Simulation summary

We ran DFT (r2SCAN) on O6PdRuSr [P312] and found that its absorption cross section per unit volume of a small sphere in water from 400 to 700 nm is 13 μm²/μm³ and its absorption cross section per unit volume of a small sphere in water from 700 to 1350 nm is 3.5 μm²/μm³.
When CoO6PbRu [P312] is calculated with HSEsol, the largest local magnetic moment (spin contribution) is 0.948 Bohr magnetons.
When Al2MnTe4 [I-42m] is calculated with r2SCAN+rVV10, the incompressibility is 35 GPa.
When CHgNiRh2 [P4/mmm] is calculated with PBEsol+SOC, the D(E) averaged from about 0.2 eV below to about 0.2 eV above EF is 0.322 states/eV per atom.
We ran r2SCAN+rVV10 on ClF3Si(110) [Cmc21] and found that its E_surf is 0.08 J/m2.
We ran GW (G0W0 from r2SCAN) on CFO3Rb3 [R-3c] and found that its calculated E_gap is 7.08 eV.
We ran DFT (r2SCAN) on BaLaMgRuO6 [I-4] and found that its magnitude of the La quadrupole coupling constant is 58.5 MHz, its highest ν_NQR(La) is 12.5 MHz, its zz component of the Mg electric-field-gradient tensor in its principal axis system is 0.158 ×10²¹ V/m², its Mg quadrupolar asymmetry parameter ηQ is 0.02, its magnitude of the Mg quadrupole coupling constant is 0.761 MHz and its highest ν_NQR(Mg) is 0.228 MHz.
When p-type transport in Ca3Sb4Sr2 [P21/c] is calculated with HSE06 + SOC, the S (300 K, doping 1e+18 cm⁻³) is 504 μV K⁻¹, the S (300 K, doping 1e+19 cm⁻³) is 310 μV K⁻¹, the S (300 K, doping 1e+20 cm⁻³) is 143 μV K⁻¹ and the S (300 K, doping 1e+21 cm⁻³) is 49 μV K⁻¹.
When Ba2CeMg2Bi4 [C2/m] is calculated with r2SCAN+rVV10, the magnetic moment is 0.00 μB per atom.
When AlBa2Ga3Mg4 [P-4m2] is calculated with DFT (r2SCAN), the Bader partial charge averaged over Ba sites is 1.16 e, the Bader partial charge averaged over Mg sites is 1.30 e, the Bader partial charge averaged over Ga sites is -2.07 e and the Bader partial charge averaged over Al sites is -1.32 e.
When C11H16N3O8P [P-1] is calculated with hybrid DFT (HSE06), the calculated E_gap is 2.97 eV.
We ran r2SCAN with HSE06 band edges on silicon-site aluminum (Al_Si) in rhombohedral Ca3O5Si [R3m] (at (0, 0, 0.66) on Wyckoff site 3a, growth optimized to form this defect) (remark: further charges may be stable; The perfect crystal gains by a distortion that a defect or a carrier set off in another calculation, so it is probably unstable at 0 K, and these numbers are for the undistorted form) and found that its formation energy in the -1 charge state with the Fermi level at the valence band maximum is 1.87 eV.
We ran DFT (LDA) on AlS [P63/mmc] and found that its me* is 0.51 m0.
We ran DFT (r2SCAN) on BaCa2CuF8 [P-1] and found that its energy above the convex hull is 87 meV atom⁻¹, its cohesive energy (E_coh) is 4.98 eV per atom and its density ρ is 4.01 g cm⁻³.
When Ti2Pt2GaSb [I-42d] is calculated with DFT (r2SCAN), the Bader partial charge averaged over Ti sites is 1.56 e, the Bader partial charge averaged over Pt sites is -1.78 e, the Bader partial charge averaged over Ga sites is 0.35 e and the Bader partial charge averaged over Sb sites is 0.10 e.
We ran r2SCAN+rVV10 on TiN(001) on V2C(110) (ζ-Fe2N structure) and found that its work of separation is 3.28 J/m2, its adhesion energy Wad (capped at twice the metal's surface energy) is 3.28 J/m2, its contact angle θ is 33 ° and its interfacial distance is 1.79 Å.
We ran r2SCAN + SOC on holes in ZrTi2Ni2Pd2As4 [Pm] (remark: The undoped crystal's own electrons and holes change the coefficient by 10 μV/K or more up to 10²⁰ per cm³ at 300 K, up to 10²¹ at 600 K and up to 10²¹ at 900 K, and the second set's often at heavier doping and lower temperature too. Those values, of which some even have their sign reversed, hang on the overlap, and on giving electrons and holes the same relaxation time. r2SCAN can close a real gap. HSE06 gives these bands no gap) and found that its S (600 K, doping 1e+18 cm⁻³) is 1 μV K⁻¹, its S (600 K, doping 1e+19 cm⁻³) is 2 μV K⁻¹, its S (600 K, doping 1e+20 cm⁻³) is 9 μV K⁻¹ and its S (600 K, doping 1e+21 cm⁻³) is 45 μV K⁻¹.
We ran r2SCAN + SOC on p-type transport in N2SeZr2 [P63/mmc] (remark: The undoped crystal's own electrons and holes change the coefficient by 10 μV/K or more up to 10¹⁸ per cm³ at 600 K and up to 10¹⁹ at 900 K, and the second set's often at heavier doping and lower temperature too. Those values hang on the gap, and on giving electrons and holes the same relaxation time. r2SCAN usually makes a gap too narrow) and found that its highest power factor normalised by the relaxation time at 300 K is 4.3 ×10¹⁰ W/(m K² s) and its highest power factor normalised by the relaxation time at 900 K is 27 ×10¹⁰ W/(m K² s).
When Mo3Nb4Ru(011) [Pmmm] (NbRu termination above NbMo) is calculated with DFT (r2SCAN), the E_vac − EF is 3.81 eV.
We ran r2SCAN+rVV10 on BaGeO6Te(2-1-12) [P312] and found that its VBM depth below vacuum is 6.58 eV.
We ran HSE06 + SOC on conduction-band electrons in orthorhombic B2Ru and found that its S (900 K, doping 1e+18 cm⁻³) is 2 μV K⁻¹, its S (900 K, doping 1e+19 cm⁻³) is 2 μV K⁻¹, its S (900 K, doping 1e+20 cm⁻³) is 2 μV K⁻¹ and its S (900 K, doping 1e+21 cm⁻³) is 0 μV K⁻¹.
We ran DFT (r2SCAN) on CuSb4Sc2 [P-4m2] and found that its interband imaginary permittivity ε″ at 0.5 eV is 27, its interband imaginary permittivity ε″ at 0.75 eV is 20, its interband imaginary permittivity ε″ at 1 eV is 25, its interband imaginary permittivity ε″ at 1.25 eV is 25, its interband imaginary permittivity ε″ at 1.5 eV is 19 and its interband imaginary permittivity ε″ at 2 eV is 19.
When AgInSe2 [R3m] is calculated with hybrid DFT (HSE06), the calculated fundamental gap including spin–orbit effects is 0.00 eV. Experimentally, AgInSe2 (chalcopyrite, I-42d) has a band gap of 1.24 eV (300 K).
When Hf2AlSiGe [Cm] is calculated with r2SCAN+SOC, the calculated E_gap is 0.00 eV.